D03 Fe3Ga / r2SCAN meta-GGA / E_f: -0.06 eV per atom